Simulation summary

According to r²SCAN+U, Ba2ZrVO6 (I4/mmm) has a formation energy relative to the convex hull of 38 meV atom⁻¹ and a ρ_calc of 6.29 g cm⁻³.
At the r²SCAN and r²SCAN+rVV10 level, CsSmSiS4 (P212121) (remark: signs depend on the cell's orientation) shows a r52^el of 0.16 pm/V, a r41^el of 0.16 pm/V and a r63^el of 0.13 pm/V.
According to r²SCAN, HfMn6Co6 (Immm) has a worst-axis ρ_0λ of 17.6 ×10⁻¹⁶ Ω m² and a spin polarization of the current of 66 %.
At the r²SCAN level, Ti4TaN5 (C2/m) shows a ρ_calc of 7.54 g cm⁻³, an energy relative to competing phases of 52 meV atom⁻¹, an energy of cohesion of 6.84 eV/atom and a density of states at the Fermi level of 0.43 per eV per atom.
According to r²SCAN, Sr2CeHfO6 (P21/c) has a m_h at 5° to the (001) plane normal of 3.4 m₀, an effective hole mass along a direction 5° from the a axis of 4.9 m₀ and a hole effective mass along b of 5.2 m₀.
At the r²SCAN level, Pt31RhS32 (Immm) shows a theoretical E_gap of 0.49 eV.
According to r²SCAN, a TiCr2 contact to AlN (000-1) has an interface energy per unit area of 1.18 J/m^2.
According to r²SCAN+rVV10, LaY2ScSe6 (R3) (at 300 K) has a lattice thermal conductivity along the a axis of 1.5 W/m·K, a κ_L,b of 1.5 W/m·K and a lattice thermal conductivity along the c axis of 1.9 W/m·K.
According to r²SCAN, ThGaAl (P-6m2) has an ε_1 at 633 nm of -3.8 and an optical dielectric constant (imaginary part, 633 nm) of 24.
According to r²SCAN, Mg8IrAg2 (C2/m) has a worst-axis ρ_0λ of 19.8 ×10⁻¹⁶ Ω m².
At the r²SCAN+rVV10 with HSE06 band edges level, Se on In's site in SrIn2Se4 (Fddd) (site 32h at 0.09 0.0 0.95) (remark: further charges may be stable) shows a transition level ε(3+/1+) measured from the VBM of 0.11 eV, a transition level ε(3+/1+) measured down from the CBM of 2.44 eV, a transition level ε(1+/0) measured from the VBM of 1.01 eV, a transition level ε(1+/0) measured down from the CBM of 1.54 eV, a transition level ε(0/1-) measured from the VBM of 1.15 eV and a transition level ε(0/1-) measured down from the CBM of 1.40 eV.
According to r²SCAN, Ca3Ag4I10 (P-1) has a ΔH_f of -1.11 eV/atom.
At the r²SCAN level, CaGa2P2 (P63/mmc) shows a formation energy relative to the convex hull of 0.0 meV atom⁻¹, an energy of cohesion of 3.72 eV/atom and a ρ_calc of 3.83 g cm⁻³. When it is measured, the density is 3.853 g/cm³ (hexagonal, single crystal, 200 K, X-ray density).
At the r²SCAN+rVV10 level, Cs2BaPbBr6 (P21/c) shows a formation energy relative to the convex hull of 47 meV atom⁻¹, an energy of cohesion of 3.46 eV/atom, a ρ_calc of 4.37 g cm⁻³ and a ΔE_f with SOC of -1.850 eV/atom.
At the r²SCAN level, amorphous SiAsSe (atomic ratio Si:As:Se = 39:24:37) (remark: a learned potential made the glass) shows a static relative permittivity of 8.79.
According to r²SCAN, Ca3Fe2Re2O12 (P1) has a net spin moment of 0.42 μB per atom.
At the r²SCAN+U+rVV10 level, K2MoCl6 (C2/m) shows an average net Bader charge per K atom of 0.88 e, an average net Bader charge per Mo atom of 2.00 e and an average net Bader charge per Cl atom of -0.63 e.
According to r²SCAN, VMn5Ga2 (I4/mmm) has a volume dependence of the magnetic moment, ∂ln m/∂ln V of 0.84 and a hydrostatic bulk modulus of 81.6 GPa.
According to PBEsol, LaScO3 (P-6m2) (with the lattice vectors of LaYO3) has a lowest zone-center optical phonon frequency (negative if imaginary) of -123.7 cm⁻¹.
According to GW (G₀W₀@r²SCAN), AgCd2AlS4 (I-42m) has a theoretical E_gap of 2.72 eV.
According to r²SCAN+rVV10 shifted to the HSE06 gap, BiAsN (C2/m) (remark: The value of refractive_index_at_long_wavelengths lies beyond what a crystal can have, so it's doubtful; The value of electronic_permittivity lies beyond what a crystal can have, so it's doubtful) has a theoretical maximum power conversion efficiency of a 0.5 μm thick solar cell from direct absorption of 5.9 %.
According to PBEsol, FeCo4Sn5 (P4/mmm) has a net spin moment of 0.37 μB per atom.
At the HSE06 level, LiTl2VCl6 (C2/m) shows a largest sphere-integrated V moment magnitude of 1.74 Bohr magnetons.
According to r²SCAN's bands fitted to HSE06's (with spin-orbit coupling), Na2MgSn (P63/mmc) (temperature: 600, bands: hse06, carriers: holes, doping: 19) has an input bandgap (HSE06+SOC) of 0.12 eV.